Computed values

Crystal  Symmetry  Method  Result
lithium strontium arsenide LiSrAs  P4/nmm, No. 129  DFT (LDA)  volume of the conventional unit cell 131.8 Å³; number of formula units Z 2
In₃CuSb₂Te₂  P-4m2, No. 115  DFT (PBEsol)  unit-cell volume 257.1 Å³; number of atoms in the cell 8; volume per atom 32.14 Å³
MgLuCu3Ag  R3m  DFT (PBEsol)  unit cell volume (hexagonal axes, 18 atoms) 283.5 Å³
cesium gold copper chloride CsAuCuCl₃  Ama2, No. 40  DFT (r2SCAN)  cell volume V (24 atoms) 694.1 Å³
intermetallic HfZn  P4/nmm, No. 129  MACE-MPA-0 (machine-learned potential)  unit cell volume (4 atoms) 73.63 Å³; volume per atom 18.41 Å³
aluminum chromium nitride AlCr₃N₄  I4/mmm, No. 139  DFT (r2SCAN)  cell volume V 140.6 Å³; number of atoms in the cell 16
molybdenum titanium silicide Mo₂TiSi₃  Amm2, No. 38  hybrid DFT (HSE06)  unit-cell volume (Z = 2) 168.7 Å³
intermetallic Au₅InAl₄  P4/mmm, No. 123  hybrid DFT (HSE06)  cell volume 173.9 Å³; number of formula units Z 1
intermetallic ScRuSn  Cmcm, No. 63  DFT (r2SCAN)  unit-cell volume (12 atoms) 229.9 Å³
Pb2SSe  R-3m  r²SCAN+rVV10  unit-cell volume (hexagonal axes) 330.6 Å³; number of atoms in the cell 12
C14H18I2N2  P21/c  r²SCAN+rVV10  volume of the unit cell 786.2 Å³; number of formula units Z 2; volume per atom 10.92 Å³
Eu2SnSeTe2  Imm2  DFT (PBEsol)  volume of the unit cell (Z = 2) 368.2 Å³; volume per atom 30.68 Å³